{"formula": "Cr5MoSi2", "sg": "No. 115", "xc": "HSE12s+SOC", "unit cell volume (Z = 1) [Å³]": 92.03, "volume per atom [Å³]": 11.50}
{"formula": "ScMnGe", "sg": "No. 129", "xc": "HSE06 hybrid DFT", "unit cell volume [Å³]": 110.0, "number of atoms in the cell": 6}
{"formula": "RbLiSm2S4", "sg": "No. 63", "xc": "r²SCAN+rVV10", "unit cell volume [Å³]": 793.6, "number of formula units Z": 4, "volume per atom [Å³]": 24.80}
{"formula": "Ga8Ti8O27S", "sg": "P1", "xc": "HSE06 hybrid DFT", "unit cell volume (Z = 1) [Å³]": 578.2}
{"formula": "CsLiZnS2", "sg": "No. 119", "xc": "rSCAN", "unit cell volume (10 atoms) [Å³]": 230.3}
{"formula": "ZrTaSi2", "sg": "No. 166", "xc": "SevenNet-0 (machine-learned potential)", "remark": "doubtful: it relaxed to a cell whose proportions differ from the given one's by over 8%", "unit cell volume (hexagonal axes, Z = 3) [Å³]": 215.3}
{"formula": "TiSiC2", "sg": "No. 115", "xc": "DFT-LDA", "unit cell volume (4 atoms) [Å³]": 45.60}
{"formula": "HfTiCN", "sg": "No. 123", "xc": "MS2", "unit cell volume (4 atoms) [Å³]": 43.44}
{"formula": "CaRu2SO5", "sg": "Cm", "xc": "SevenNet-0 (machine-learned potential)", "unit cell volume [Å³]": 249.7, "number of formula units Z": 2}
{"formula": "HfSn3Se8", "sg": "No. 65", "xc": "GGA-PBEsol", "unit cell volume [Å³]": 604.9, "number of atoms in the cell": 24}
{"formula": "LaZrBr2", "sg": "No. 160", "xc": "PBE+D3(BJ)", "unit cell volume (hexagonal axes) [Å³]": 345.9, "number of atoms in the cell": 12}
{"formula": "ZnAgCu", "sg": "No. 156", "xc": "HSEsol+SOC", "unit cell volume [Å³]": 42.81, "number of formula units Z": 1, "volume per atom [Å³]": 14.27}